Q: What does BEEF-vdW give for tetragonal Au2ZnSnTe4 (I-42m) (lattice parameters set to Ag2ZnSnTe4 values)?
A: The DOS near EF (about ±0.2 eV) is 0.240 states/eV per atom.

Task: estimate the HSE06 result for a (110) slab of monoclinic Nb4Ru5Co (C2/m) (11.9 Å thick layer).
Answer: DOS near EF (about ±0.2 eV) 0.512 states/eV per atom